First-principles data

Q: What does PBEsol+DMFT at 600 K with a fixed double counting give for Ti<sub>3</sub>Cr<sub>2</sub>MnGe<sub>3</sub> (titanium chromium manganese germanide) (Amm2, #38) (double counting: fixed, kelvin: 600)?
A: The spectral weight on magnetic ions normalised to the total at the poorer edge of the DMFT energy gap, assigned 0 if there is no gap or a broad band sets it is 0.00 %.

Task: estimate the r2SCAN+DMFT at 600 K with a fixed double counting result for intermetallic Sc<sub>2</sub>MoMn<sub>6</sub> (I4<sub>1</sub>/amd, #141) (double counting: fixed, bands: r2scan, kelvin: 600).
Answer: spectral weight on magnetic ions normalised to the total at the poorer edge of the DMFT energy gap, assigned 0 if there is no gap or a broad band sets it 0.00 %

Q: What does r2SCAN+DMFT at 600 K with a fixed double counting give for AcCrGe<sub>3</sub> (actinium chromium germanide) (P6<sub>3</sub>/mmc, #194) (double counting: fixed, bands: r2scan, kelvin: 600)?
A: The spectral weight on magnetic ions normalised to the total at the poorer edge of the DMFT energy gap, assigned 0 if there is no gap or a broad band sets it is 0.00 %.

Q: What does r2SCAN+DMFT at 600 K with a fixed double counting give for Lu<sub>2</sub>TaMnC<sub>3</sub> (lutetium tantalum manganese carbide) (Cm, #8) (double counting: fixed, bands: r2scan, kelvin: 600)?
A: The spectral weight on magnetic ions normalised to the total at the poorer edge of the DMFT energy gap, assigned 0 if there is no gap or a broad band sets it is 0.00 %.

Task: estimate the r2SCAN+DMFT at 600 K result for MgO<sub>6</sub>Si<sub>2</sub>V (C2/c, #15) (double counting: following, bands: r2scan, kelvin: 600).
Answer: spectral weight on magnetic ions normalised to the total at the poorer edge of the DMFT energy gap, assigned 0 if there is no gap or a broad band sets it 0.00 %

Task: estimate the r2SCAN+DMFT at 600 K result for Cu<sub>6</sub>SnO<sub>8</sub> (copper tin oxide) (Fm-3m, #225).
Answer: spectral weight on magnetic ions normalised to the total at the poorer edge of the DMFT energy gap, assigned 0 if there is no gap or a broad band sets it 53 %

Q: What does PBEsol+DMFT at 600 K with a fixed double counting give for TiPtAl (P63/mmc)?
A: The spectral weight on magnetic ions normalised to the total at the poorer edge of the DMFT energy gap, assigned 0 if there is no gap or a broad band sets it is 0.00 %.

Task: estimate the PBEsol+DMFT at 600 K with a fixed double counting result for Ti<sub>3</sub>FeC<sub>4</sub> (titanium iron carbide) (Cmmm, #65) (double counting: fixed, bands: pbesol, kelvin: 600).
Answer: spectral weight on magnetic ions normalised to the total at the poorer edge of the DMFT energy gap, assigned 0 if there is no gap or a broad band sets it 0.00 %

Q: What does r2SCAN+DMFT at 600 K with a fixed double counting give for Ba<sub>2</sub>CoN (barium cobalt nitride) (I4/mcm, #140) (double counting: fixed, bands: r2scan, kelvin: 600)?
A: The spectral weight on magnetic ions normalised to the total at the poorer edge of the DMFT energy gap, assigned 0 if there is no gap or a broad band sets it is 0.00 %.

Q: What does r2SCAN+DMFT at 600 K with a fixed double counting give for Mn<sub>2</sub>Pd<sub>3</sub>S<sub>6</sub> (manganese palladium sulfide) (R-3m, #166) (double counting: fixed, kelvin: 600)?
A: The spectral weight on magnetic ions normalised to the total at the poorer edge of the DMFT energy gap, assigned 0 if there is no gap or a broad band sets it is 0.00 %.

Task: estimate the r2SCAN+DMFT at 600 K with a fixed double counting result for Mo<sub>5</sub>B<sub>3</sub> (molybdenum boride) (I4/mcm, #140).
Answer: spectral weight on magnetic ions normalised to the total at the poorer edge of the DMFT energy gap, assigned 0 if there is no gap or a broad band sets it 0.00 %

Task: estimate the r2SCAN+DMFT at 600 K with a fixed double counting result for Fe<sub>13</sub>Ge<sub>3</sub> (iron germanide) (Pm-3m, #221).
Answer: spectral weight on magnetic ions normalised to the total at the poorer edge of the DMFT energy gap, assigned 0 if there is no gap or a broad band sets it 0.00 %